Calculated properties

| Formula | Space group | Method | Unit cell volume [Å³] | Number of formula units Z |
|---|---|---|---|---|
| Ga2CaSiP4 | I-42m, #121 | SevenNet-0 (machine-learned potential) | 357.6 | 2 |